Simulation summary

With r²SCAN with HSE06 band edges, we obtain for a Mg-on-Sc substitution in Sc3YSe6 (No. 11) (site 2e at 0.17 0.25 0.6) a transition level above valence band (0/-1) of 0.03 eV and a transition level below conduction band (0/-1) of 1.14 eV.

With HSE06+SOC, we obtain for electrons in the conduction band of ordered GeTe0.8Se0.2 (No. 139) a Seebeck coefficient at 900 K (doping 1e+18 per cm³) of 112 μV/K, a Seebeck coefficient at 900 K (doping 1e+20 per cm³) of -262 μV/K and a Seebeck coefficient at 900 K (doping 1e+21 per cm³) of -145 μV/K.

With HSE06, we obtain for AlCu3Ni4 (No. 25) a density of states within about 0.4 eV of the Fermi level of 0.466 states/eV per atom.

With r²SCAN+rVV10, we obtain for muriate of potash a mean electron mass of 0.45 electron masses. Experiment gives KCl (Fm-3m) an electron mass of 0.92 m_e (rock salt, polaron mass).